We ran r2SCAN+U on Bi25MnO40 [C2, #5] and found that its site moments (Mn) is 1.56 μB.

When fluorine incorporated on the oxygen sublattice in Li5TlO4 [P42/nmc, #137] (at (0.25, 0.13, 0.91), Wyckoff 8g, synthesis conditions most conducive to this defect) is calculated with r2SCAN with HSE06 band edges (remark: further charges may be stable), the formation energy with Fermi level at valence band top (charge +1) is -1.34 eV.